Be2(BO3)(OH)·H2O (space group No. 1) was studied in HSE06, where its theoretical band gap equals 7.5 eV.
an orthorhombic NiSi (111)/rhombohedral InF3 (10-14) stack was studied in r2SCAN+rVV10, where its shortest distance across equals 1.68 Å.